First-principles data

MnZn₂N₃ (space group Cmc2₁, no. 36) | DFT (r2SCAN) | shear modulus G: 72.6 GPa | Young's modulus of elasticity: 191 GPa | Poisson ratio: 0.32 | D_calc: 5.64 g/cc | bulk modulus: 173 GPa | universal anisotropy factor A_U: 0.10
RhSbSe (space group P2₁3, no. 198), F_Se center, under the most favorable growth conditions for the defect | r2SCAN with HSE06 band edges (remark: further charges may be stable) | midgap formation energy: 1.27 eV